Simulation summary

PBEsol run on scheelite-type ScVO4 (remark: doubtful) finished: conduction-band effective mass = 3.37 m_e
r²SCAN run on ScCN2F in #63 finished: conduction-band effective mass = 0.59 m_e